Within r2SCAN, intermetallic K3Au5Tl (space group Imma) is found to have a cell volume V of 949.3 Å³, a number of atoms in the cell of 36 and a volume per atom of 26.37 Å³.